DFT results

PbGa2O5 (space group C2/c, monoclinic) / HSE / unit cell volume (Z = 4): 362.6 Å³